{"formula": "FeSbSe", "sg": "P2₁/c, monoclinic", "case": "selenium-site nitrogen (NSe), in the growth that favours it most", "xc": "r2SCAN with HSE06 band edges", "defect formation energy of the +3 charge state for E_F at the valence band edge [eV]": 0.82, "defect formation energy of the +2 charge state for E_F at the valence band edge [eV]": 1.10}
{"formula": "GaAlP2", "sg": "P-4m2", "case": "Ni on Ga's site, in the growth that favours it most", "xc": "r2SCAN with HSE06 band edges", "defect formation energy of the +2 charge state for E_F at the valence band edge [eV]": 1.98, "defect formation energy of the +1 charge state for E_F at the valence band edge [eV]": 1.74, "defect formation energy of the 0 charge state for E_F at the valence band edge [eV]": 1.78, "defect formation energy of the -1 charge state for E_F at the valence band edge [eV]": 2.74, "defect formation energy of the -2 charge state for E_F at the valence band edge [eV]": 4.70, "defect formation energy of the -3 charge state for E_F at the valence band edge [eV]": 7.47}
{"formula": "ZnGa2GeN4", "sg": "I-42m", "case": "Mg on Ga's site, in equilibrium with the phases into which the crystal would decompose", "xc": "r2SCAN with HSE06 band edges", "remark": "further charges may be stable", "defect formation energy of the 0 charge state for E_F at the valence band edge [eV]": 2.41, "defect formation energy of the -1 charge state for E_F at the valence band edge [eV]": 2.76}
{"formula": "SrSeO3", "sg": "P21/c", "case": "Na on Sr's site, in the growth that favours it most", "xc": "r2SCAN+rVV10 with HSE06 band edges", "remark": "further charges may be stable", "defect formation energy of the +1 charge state for E_F at the valence band edge [eV]": 1.90, "defect formation energy of the 0 charge state for E_F at the valence band edge [eV]": 1.57, "defect formation energy of the -1 charge state for E_F at the valence band edge [eV]": 2.58}
{"formula": "2H-GaSb", "case": "interstitial gallium (Gaᵢ), in the growth that favours it most", "xc": "r2SCAN+rVV10 with HSE06 band edges", "remark": "further charges may be stable", "defect formation energy of the +1 charge state for E_F at the valence band edge [eV]": 1.16, "defect formation energy of the 0 charge state for E_F at the valence band edge [eV]": 1.89}
{"formula": "SrCa₃O₄", "sg": "Pm3̄m, cubic", "case": "calcium-site lithium (LiCa), in the growth that favours it most", "xc": "r2SCAN with HSE06 band edges", "remark": "further charges may be stable", "defect formation energy of the +1 charge state for E_F at the valence band edge [eV]": 1.89, "defect formation energy of the 0 charge state for E_F at the valence band edge [eV]": 1.55, "defect formation energy of the -1 charge state for E_F at the valence band edge [eV]": 2.33}
{"formula": "Hg₃ZnS₄", "sg": "P4̄3m, cubic", "case": "sulfur-on-zinc antisite (SZn), in the growth that favours it most", "xc": "r2SCAN+rVV10 with HSE06 band edges", "defect formation energy of the +4 charge state for E_F at the valence band edge [eV]": 0.97, "defect formation energy of the +2 charge state for E_F at the valence band edge [eV]": 0.78, "defect formation energy of the +1 charge state for E_F at the valence band edge [eV]": 1.11, "defect formation energy of the 0 charge state for E_F at the valence band edge [eV]": 1.75, "defect formation energy of the -1 charge state for E_F at the valence band edge [eV]": 2.89}
{"formula": "Sr₃TeS₂", "sg": "Immm, orthorhombic", "case": "interstitial tellurium (Teᵢ), in the growth that favours it most", "xc": "r2SCAN+rVV10 with HSE06 band edges", "defect formation energy of the +2 charge state for E_F at the valence band edge [eV]": 1.94, "defect formation energy of the +1 charge state for E_F at the valence band edge [eV]": 1.87}
{"formula": "BaTe₂", "sg": "I4/mcm, tetragonal", "case": "tellurium-site fluorine (FTe), in the growth that favours it most", "xc": "r2SCAN+rVV10 with HSE06 band edges", "defect formation energy of the -1 charge state for E_F at the valence band edge [eV]": 1.58}
{"formula": "β-PtO₂", "sg": "Pnnm, orthorhombic", "case": "interstitial oxygen (Oᵢ), in equilibrium with the phases into which the crystal would decompose", "xc": "r2SCAN with HSE06 band edges", "defect formation energy of the +1 charge state for E_F at the valence band edge [eV]": 3.98, "defect formation energy of the 0 charge state for E_F at the valence band edge [eV]": 3.86}
{"formula": "Cu₂CdGeSeS₃", "sg": "Cm, monoclinic", "case": "sulfur-on-selenium antisite (SSe), in the growth that favours it most", "xc": "r2SCAN with HSE06 band edges", "defect formation energy of the 0 charge state for E_F at the valence band edge [eV]": -0.08}
{"formula": "chalcopyrite AgInS₂", "case": "interstitial hydrogen (Hᵢ), in the growth that favours it most", "xc": "r2SCAN with HSE06 band edges", "defect formation energy of the +1 charge state for E_F at the valence band edge [eV]": 0.31, "defect formation energy of the 0 charge state for E_F at the valence band edge [eV]": 1.75, "defect formation energy of the -1 charge state for E_F at the valence band edge [eV]": 3.46}